DFT results

Cs3PdCl7 (cesium palladium chloride) in P4/mbm, tetragonal by r2SCAN+rVV10 => valence-band separation E_v1 − E_v2 0.00 eV
KIn(C2O4)2·4H2O in I4_1/a, tetragonal by r2SCAN+rVV10 => valence-band separation E_v1 − E_v2 0.00 eV
sodium trithiophosphate in Cmc2_1, orthorhombic by r2SCAN => valence-band separation E_v1 − E_v2 0.00 eV